## W₃Zr₃Y₆N₁₆ in Pm
r2SCAN meta-GGA results
total magnetic moment: 0.00 μB/formula unit

## EuGeSbO₆ in P312
r2SCAN meta-GGA results
net magnetic moment: 6.00 μB/formula unit

## LiCuZnGeS4 in Pc
HSE06 hybrid DFT results
magnetic moment: 0.00 μB per formula unit

## Fe₃CrSb₄ in P3̄m1
r2SCAN meta-GGA results
total magnetic moment per formula unit: 0.00 μ_B